DFT results

| Compound | Space group | Method | Average interband contribution to Im(ε) in the 800–2500 nm range |
|---|---|---|---|
| Cu2Sb3 | No. 167 | r2SCAN | 80 |